Calculated properties

According to PET-OMAD-S (machine-learned potential), HgAl2Se4 (Fd-3m) has a unit cell volume (56 atoms) of 1273 Å³.
At the MACE-MPA-0 (machine-learned potential) level, L12 LuAl3 shows a volume of the unit cell (Z = 1) of 73.89 Å³ and a volume per atom of 18.47 Å³.
At the DFT-PBEsol level, ScBi2Se2S2Cl (Cm, no. 8) shows a unit cell volume (Z = 2) of 377.8 Å³.
According to r²SCAN+rVV10, CsPd10Sn2Te4 (P4/mmm, no. 123) has a conventional cell volume of 403.4 Å³ and a number of atoms in the cell of 17.
According to LAK, Pb2MgS2Se (P3m1) has a conventional cell volume of 153.9 Å³ and a number of atoms in the cell of 6.
According to DFT-r2SCAN, Co4Ni3Pt (Pmma, no. 51) has a volume of the unit cell (Z = 2) of 181.9 Å³.
At the DFT-r2SCAN level, LaPd4Zn (P-6m2, no. 187) shows a volume of the conventional unit cell (Z = 1) of 109.9 Å³.
At the DFT-PBEsol level, Ti2AlN (P63/mmc) shows a volume of the unit cell (Z = 2) of 103.0 Å³.
According to DFT-r2SCAN, Zn3GaN4 (P-43m, no. 215) has a conventional cell volume (Z = 1) of 92.73 Å³ and a volume per atom of 11.59 Å³.
According to DFT (LDA), FePtNi2 (P4/mmm, no. 123) has a cell volume of 46.50 Å³ and a number of formula units Z of 1.
At the DFT-r2SCAN level, W2Ge (P21/m) shows a cell volume (Z = 24) of 1328 Å³ and a volume per atom of 18.44 Å³.
At the DFT-r2SCAN level, MnTi3Te6 (R-3, no. 148) shows a conventional cell volume (hexagonal axes) of 789.3 Å³ and a number of formula units Z of 3.